compound & symmetry & measured & theory & remark & result \\
\hline
As$_{4}$BGa$_{4}$P & Imm2, orthorhombic & - & SCAN+rVV10 & doubtful: it includes the strain energy of another functional's geometry & enthalpy of formation -0.20 eV/atom \\
parascandolaite (F$_{3}$KMg) & - & - & r²SCAN & - & computed E$_{g}$ (direct) 8.66 eV \\
HfO & P-62m, hexagonal & - & HSE & - & average volume per atom 12.4 Å^3/atom \\
Al$_{2}$CuFePt$_{2}$Ti$_{2}$ & P-4m2, tetragonal & - & r²SCAN & - & EFG tensor eigenvalue V$_{zz}$ for Ti -1.16 ×10²¹ V/m²; Ti-site field-gradient asymmetry parameter 0.93; Ti NQCC (absolute value) 6.95 MHz; frequency of the uppermost Ti NQR line 1.35 MHz; EFG tensor eigenvalue V$_{zz}$ for Fe 0.52 ×10²¹ V/m²; Fe-site field-gradient asymmetry parameter 0.00 \\
vertical ZrNI/InSe heterostructure of monolayers & - & - & HSE06 with r2SCAN's spin-orbit shift & - & computed band gap of InSe 2.39 eV; computed band gap of ZrNI 1.17 eV \\
largely disordered Cr$_{3}$Ba on a-HfO$_{2}$, interfacial oxygen 7 nm⁻² & - & - & r2SCAN with HSE06 band edges & a learned potential made the glass; doubtful & p-type Schottky barrier height 4.601 eV \\
PaMnKO5 & C2/c & - & HSE & - & computed VBM–CBM gap 2.11 eV \\
CaLaFeO4 & P4/nmm & CaLaFeO4 (phase not stated): Néel temperature 373 K & HSE06 fit to orders, Monte Carlo & classical, and 476 K with the quantum factor & Néel temperature T$_{N}$ from a fit to HSE06 energies of magnetic orderings 340 K \\